{"compound": "HgC12N6H8Cl2", "space_group": "P-1", "method": "r2SCAN+rVV10", "n-type DOS effective mass [m₀]": 5.3, "300 K effective density of conduction-band states NC [per cm³]": 3e+20, "energy separation to the next conduction band [eV]": 0.40, "hole effective mass mp* [m₀]": 2.1, "hole DOS effective mass [m₀]": 3.9, "300 K effective density of valence-band states NV [per cm³]": 1.9e+20}